BaAuTeF in P4/nmm, no. 129 | r²SCAN+rVV10 | theoretical band gap: 0.88 eV
CuZnP4O12 in C2/c | r2SCAN meta-GGA | formation energy: -2.09 eV/atom
Zr₂MoO₆ (01-1) surface in P-1, no. 2, terminated by O over O and Zr₂MoO₂, from the bulk band edges | r²SCAN+U | surface electron affinity: 4.78 eV
NpO3 in I4/mcm | r²SCAN+U | magnetic moment: 0.00 μB/atom
RhZn in Pm-3m, (110) surface, 10.5 Å film | HSE06 hybrid DFT (remark: doubtful: it includes the strain energy of another functional's geometry) | surface energy: 1.80 J/m2
AlTe in R-3m, no. 166, relaxed from C2/m | PBEsol+D3(BJ) (remark: doubtful: it includes the strain energy of another functional's geometry) | energy relative to the R3m structure: 4.19 meV/atom
CaCu₃Ga₄ in P4/mmm, no. 123 | r2SCAN meta-GGA (remark: metallic, and in good metals electrons carry most of the heat) | bulk over shear modulus: 2.50 | longitudinal sound speed: 4.50 km/s | transverse sound speed: 2.30 km/s | mean sound speed: 2.57 km/s | Debye temperature: 299 K | minimum lattice thermal conductivity: 0.77 W/(m K)
AlAs, Arᵢ migration, neutral charge state | r2SCAN meta-GGA | migration barrier (in all three dimensions): 1.16 eV